{"formula": "MgCu₂SiS₂Se₂", "sg": "Fmm2, #42", "xc": "r2SCAN meta-GGA", "calculated min. direct gap [eV]": 1.670}
{"formula": "HgN₆", "sg": "P2₁/c, #14", "xc": "TPSSh", "calculated min. direct gap [eV]": 3.375}
{"formula": "wolframite-type scandium tantalate", "sg": "P2/c, #13", "case": "-1% uniaxial strain parallel to [100]", "xc": "revPBE0+SOC", "calculated min. direct gap [eV]": 6.620}
{"formula": "KBiTe₂", "sg": "R3m, #160", "case": "under an applied pressure of 3 GPa", "xc": "DD-RSH-CAM", "calculated min. direct gap [eV]": 2.125}
{"formula": "Mg₂Zn₃S₄Se", "sg": "Imm2, #44", "xc": "r2SCAN meta-GGA", "calculated min. direct gap [eV]": 2.799}
{"formula": "K₂PbSeTe", "sg": "P2₁/m, #11", "case": "(0 1 0) face, film 9.0 angstroms in thickness", "xc": "TASK", "calculated min. direct gap [eV]": 2.893}
{"formula": "Mg2CdZnO4", "sg": "I-42m", "case": "+2.4% biaxial strain in the (001) plane", "xc": "TASK", "calculated min. direct gap [eV]": 2.912}
{"formula": "Sr₂HfS₄", "sg": "I4/mmm, #139", "xc": "HSE06 hybrid DFT", "calculated min. direct gap [eV]": 1.691}
{"formula": "Hg₂Zn₂STe₃", "sg": "R3m, #160", "xc": "B1WC", "calculated min. direct gap [eV]": 0.387}
{"formula": "TlAuI₂", "sg": "C2/m, #12", "case": "+0.5% uniaxial strain parallel to [001]", "xc": "HSE06 hybrid DFT", "calculated min. direct gap [eV]": 2.927}
{"formula": "FeGa₂", "sg": "Fddd, #70", "xc": "mBEEF", "calculated min. direct gap [eV]": 0.685}
{"formula": "hexagonal lanthana", "case": "[112̄0]–[11̄00] shear strain: +3.6%", "xc": "HSE06 hybrid DFT", "calculated min. direct gap [eV]": 5.444, "ΔE vs. the undeformed cell [meV/atom]": 2.921, "shear stress [GPa]": 1.578, "observed": "La2O3 (C-form, Ia-3): optical gap = 5.6 eV (film, onset of strong absorption, UV absorption edge)"}
{"formula": "InAl₂AsSb₂", "sg": "Imm2, #44", "xc": "HSE06 hybrid DFT", "calculated min. direct gap [eV]": 1.470}
{"formula": "C5H5NTe3", "sg": "P-1", "case": "at 3 GPa", "xc": "PBE0-1/3", "remark": "doubtful", "calculated min. direct gap [eV]": 1.935}
{"formula": "CeCoC₂", "sg": "Cc, #9", "case": "(0 1 0) face, film 5.2 angstroms in thickness", "xc": "r2SCAN+rVV10", "calculated min. direct gap [eV]": 0.170}
{"formula": "rubidium tetrabromoaurate (RbAuBr₄)", "sg": "P2₁/c, #14", "xc": "r2SCAN meta-GGA", "calculated min. direct gap [eV]": 1.739}
{"formula": "MgCd₂Hg₂Se₅", "sg": "I4̄m2, #119", "case": "-3.6% uniaxial strain parallel to [110]", "xc": "r2SCAN+rVV10+SOC", "calculated min. direct gap [eV]": 0.327}
{"formula": "NaRhS₂", "sg": "P3̄m1, #164", "xc": "rev-vdW-DF2", "calculated min. direct gap [eV]": 1.026}
{"formula": "Li₄CdN₂", "sg": "C2/m, #12", "xc": "MN15-L", "calculated min. direct gap [eV]": 1.768}
{"formula": "C₂HCl₅", "sg": "Pnma, #62", "case": "under an applied pressure of 1 GPa", "xc": "r2SCAN+D3(BJ)", "calculated min. direct gap [eV]": 4.767}
{"formula": "Fr4Mg2Se3O", "sg": "Cm", "xc": "PBEsol0", "calculated min. direct gap [eV]": 3.191}
{"formula": "ordered InBr₀.₈I₀.₂", "sg": "C2/m, #12", "case": "[001]–[010] shear strain: +2.4%", "xc": "GLLB-SC", "calculated min. direct gap [eV]": 2.282}
{"formula": "Mg₃BeSeTe₃", "sg": "Pmm2, #25", "xc": "GGA-PBEsol", "calculated min. direct gap [eV]": 2.038}
{"formula": "SrH2PbO2BrCl", "sg": "Cm", "xc": "GW (G0W0 from PBEsol)", "calculated min. direct gap [eV]": 4.890}
{"formula": "chalcopyrite MgSnP₂", "xc": "PBEsol+SOC", "calculated min. direct gap [eV]": 1.213}
{"formula": "Rb₃SbF₆", "sg": "R3, #146", "xc": "DSH", "calculated min. direct gap [eV]": 8.318}
{"formula": "MgTiRhGa", "sg": "F-43m", "xc": "WC", "calculated min. direct gap [eV]": 1.280}
{"formula": "ordered ZnS₀.₅Te₀.₅", "sg": "R3m, #160", "xc": "rev-vdW-DF2", "remark": "doubtful: the gap is so narrow that the bands may be crossed or inverted", "calculated min. direct gap [eV]": 0.089}
{"formula": "Sr₂LuSbO₆", "sg": "C2/m, #12", "xc": "PBE0", "calculated min. direct gap [eV]": 6.285, "median optical excitation energy [eV]": 11.71}
{"formula": "LiBiO₂", "sg": "P2₁/m, #11", "xc": "PBE0", "calculated min. direct gap [eV]": 4.180}
{"formula": "GaBNAs", "sg": "P6̄m2, #187", "case": "(0001) biaxial strain, ε = +0.5%", "xc": "evGW@r2SCAN", "calculated min. direct gap [eV]": 0.609}
{"formula": "C₆Cl₂N₂S₄", "sg": "P2₁/c, #14", "case": "under an applied pressure of 4 GPa", "xc": "rVV10", "calculated min. direct gap [eV]": 0.659}